PbCo(SeO4)2 (space group C2/m, no. 12) by r2SCAN+U => magnetic moment per atom 0.0 μ_B/atom
UPtGe(0 1 1) surface (space group Imm2, no. 44), Pt termination above U by r²SCAN => work function 3.7 eV
KHg2SeBr8 (space group P-1) by HSE06 => calculated lowest direct bandgap 1.41 eV, calculated fundamental gap including spin–orbit effects 1.23 eV
VRh2Be (space group Fm-3m, no. 225), double counting: fixed, bands: pbesol, kelvin: 600 by PBEsol+DMFT at 600 K with a fixed double counting => minimum of the magnetic-ion character at the VBM and at the CBM (DMFT, 0 if gapless or if the gap is set by a wide band) 0.00 %
HgC4N3H5Cl2 (space group P2_1/m, no. 11) by r2SCAN+rVV10 => centroid of the Hg-projected phonon DOS 65 1/cm, centroid of the C-projected phonon DOS 876 1/cm, centroid of the N-projected phonon DOS 688 1/cm, centroid of the H-projected phonon DOS 1681 1/cm, centroid of the Cl-projected phonon DOS 151 1/cm
Bi3InTa4O16 (space group P1, no. 1) by HSE06 => calculated lowest direct bandgap 4.33 eV, density 9.05 g/cc, decomposition energy (negative if stable) 33 meV per atom
Ti (0001)/ZnF2 (100) (rutile type) stack by r2SCAN+rVV10 with HSE06 band edges (remark: the interface didn't stay intact) => Schottky barrier Φn 1.20 eV
Pt2GeSn (space group Pmma, no. 51) by r²SCAN => density 12.80 g/cc, mean distance to the closest neighbouring atom 2.678 angstrom